| Formula | Symmetry | Case | observed | Method | Result |
|---|---|---|---|---|---|
| TiWRu₈ | Amm2 | nonmagnetic calculation | - | r²SCAN | ρ_calc 12.35 g/cm^3; crystal binding energy relative to isolated atoms 6.38 eV atom⁻¹; DOS at EF 0.77 per eV per atom |
| BiSnS₂ | R3̄m | - | - | r²SCAN | ρ_calc 6.56 g/cm^3; E_compound − E_competing phases 210 meV atom⁻¹; crystal binding energy relative to isolated atoms 3.07 eV atom⁻¹; DOS at EF 0.42 per eV per atom |
| CsCoAlF₆ | C2/m | - | - | r2SCAN+U | ρ_calc 4.22 g/cm^3; E_compound − E_competing phases -33 meV atom⁻¹ |
| InAlN2 | R3m | - | - | GGA-PBEsol | ρ_calc 5.468 g/cm^3; mean NN distance 1.951 Å; unit-cell parameter a 3.301 Å; unit-cell parameter c 16.39 Å; ⟨dNN⟩ (In site, 4-fold coordination) 2.117 Å |
| nickel metaphosphate | C2 | - | - | GGA-PBE | ρ_calc 1.43 g/cm^3; crystal binding energy relative to isolated atoms 5.13 eV atom⁻¹ |
| potassium zirconate | C2/m | - | K2ZrO3 (Pnma): density 3.3 g/cm³ (single crystal, X-ray density, X-ray diffraction) | r²SCAN | ρ_calc 3.89 g/cm^3; E_compound − E_competing phases -28 meV atom⁻¹; crystal binding energy relative to isolated atoms 5.34 eV atom⁻¹ |
| KCaBi | Pnma | - | - | r2SCAN+rVV10 | ρ_calc 4.29 g/cm^3; crystal binding energy relative to isolated atoms 2.77 eV atom⁻¹ |
| Sc₃Cu₄Ge₄ | Immm | - | - | r²SCAN | ρ_calc 6.52 g/cm^3; E_compound − E_competing phases -35 meV atom⁻¹; crystal binding energy relative to isolated atoms 4.54 eV atom⁻¹; DOS at EF 0.20 per eV per atom |
| divanadium hydride | P4₂/m | - | - | r²SCAN | ρ_calc 5.76 g/cm^3; E_compound − E_competing phases 86 meV atom⁻¹; crystal binding energy relative to isolated atoms 4.00 eV atom⁻¹; DOS at EF 0.69 per eV per atom |
| Zr₅Pb₃As | P6₃/mcm | - | - | r²SCAN | ρ_calc 9.56 g/cm^3; E_compound − E_competing phases -53 meV atom⁻¹; crystal binding energy relative to isolated atoms 5.08 eV atom⁻¹; DOS at EF 0.44 per eV per atom |
| Nb₂CS₂ | P6₃/mmc | - | - | GGA-PBE | ρ_calc 4.74 g/cm^3; E_compound − E_competing phases 38 meV atom⁻¹; crystal binding energy relative to isolated atoms 6.48 eV atom⁻¹; DOS at EF 0.17 per eV per atom |
| LiMg₂F₅ | P2₁/m | - | - | r²SCAN | ρ_calc 2.80 g/cm^3; E_compound − E_competing phases 39 meV atom⁻¹; crystal binding energy relative to isolated atoms 4.80 eV atom⁻¹ |